Simulation summary

compound & space group & theory & remark & result \\
\hline
triclinic C$_{10}$H$_{12}$S$_{4}$ & No. 2 & r²SCAN+rVV10 & - & bulk modulus 13 GPa \\
CaFe4(PO4)4 & P-1 & HSE06 hybrid DFT & - & computed least direct gap 1.63 eV \\
orthorhombic MgCd$_{2}$S$_{3}$ & No. 36 & r2SCAN meta-GGA & - & rms displacement at 298 K (S, a) 0.112 Å; rms displacement at 298 K (S, b) 0.112 Å; rms displacement at 298 K (S, c) 0.120 Å \\
orthorhombic BaSrCa$_{2}$Si$_{2}$ & No. 31 & SevenNet-l3i5+D3(BJ) (machine-learned potential) & without LO-TO splitting & top optical phonon 233 cm-1 \\